Simulation summary

Ag1 Ga1 Sc1 (No. 44) by MS-B86bl => volume of the conventional unit cell (Z = 4) 223.5 Å³
Ca1 Hf1 Na2 Te4 (No. 10) by optB88-vdW => volume of the conventional unit cell (8 atoms) 244.8 Å³, volume per atom 30.60 Å³